r2SCAN with hybrid band edges run on Zr0.7Tm0.3O1.85 on a 4H-SiC substrate (remark: a learned potential made the glass; 4f levels left out) finished: valence band offset of 4H-SiC with respect to Zr0.7Tm0.3O1.85 = 2.209 eV
r2SCAN with hybrid band edges run on Hf0.9P0.1O2.05 on a 4H-SiC substrate (remark: a learned potential made the glass) finished: valence band offset of 4H-SiC with respect to Hf0.9P0.1O2.05 = 2.187 eV
r2SCAN with HSE06 band edges run on largely disordered Ca3Hf gate on zirconia, with 4.5 O/nm² at the interface (remark: a learned potential made the glass; doubtful) finished: hole barrier height = 4.422 eV
r2SCAN with HSE06 band edges run on largely disordered Ba on amorphous Al2O3 with 2 O/nm² between them (remark: a learned potential made the glass; doubtful) finished: hole barrier height = 5.278 eV
r2SCAN with HSE06 band edges run on largely disordered CaPt gate on alumina, with 2 O/nm² at the interface (remark: a learned potential made the glass; doubtful) finished: hole barrier height = 4.834 eV
r2SCAN with HSE06 band edges run on Mg3Hf gate on alumina (remark: a learned potential made the glass; doubtful) finished: hole barrier height = 4.96 eV
r2SCAN+rVV10 with HSE06 band edges run on monolayer BiOBr on CoSi2(111) (remark: this method failed a lab check: a barrier's change between two contacts, against spectra) finished: hole barrier height = 3.064 eV
r2SCAN with hybrid band edges run on Mg0.7La0.3O1.15 on a gallium nitride substrate (remark: a learned potential made the glass) finished: valence band offset of GaN with respect to Mg0.7La0.3O1.15 = 1.143 eV
r2SCAN with HSE06 band edges run on Tc3Mn gate on hafnium oxide (remark: a learned potential made the glass; doubtful) finished: hole barrier height = 3.787 eV
r2SCAN with HSE06 band edges run on MnW gate on silica (remark: a learned potential made the glass; doubtful) finished: hole barrier height = 5.03 eV
r2SCAN with HSE06 band edges run on crystalline Ta3NbC4 gate on alumina, with 7 O/nm² at the interface (remark: a learned potential made the glass; doubtful) finished: hole barrier height = 3.783 eV
r2SCAN with HSE06 band edges run on crystalline Hf3TaC4 gate on hafnium oxide (remark: a learned potential made the glass; doubtful) finished: hole barrier height = 3.887 eV
r2SCAN with HSE06 band edges run on YRh5/cadmium selenide (000-1) contact (remark: this method failed its lab check) finished: hole barrier height = 1.32 eV